Computed values

Conduction electrons in monoclinic Bi₃AsS₃ (P2₁/m) was studied in HSE06 + spin-orbit coupling, where its highest power factor over relaxation time (300 K) equals 7.8 ×10¹⁰ W/(m K² s), its highest power factor over relaxation time (600 K) equals 24 ×10¹⁰ W/(m K² s) and its highest power factor over relaxation time (900 K) equals 43 ×10¹⁰ W/(m K² s).